Simulation summary

With r²SCAN+U, we obtain for FeOF (space group P63/mmc) an E_form of -2.0 eV atom⁻¹. Calculations on K2CeTa5O15 (space group P4/mbm) with HSE06 yield a theoretical direct band gap of 2.81 eV. With r²SCAN+rVV10, we obtain for KInS₂ (space group C2/c) an electron effective mass for density of states calculations of 0.31 mₑ, an electron effective density of states (Nc) at 300 K of 4.4e+18 cm⁻³, a splitting between the lowest and second-lowest conduction bands of 0.55 eV, a hole eff. mass of 2.8 mₑ, a valence-band density-of-states effective mass of 6.5 mₑ and a VB effective density of states at 300 K of 4.1e+20 cm⁻³. With r2SCAN, we obtain for MgAu₂ (space group Cmcm) a first-neighbor distance r(Mg–Au) of 2.82 Å.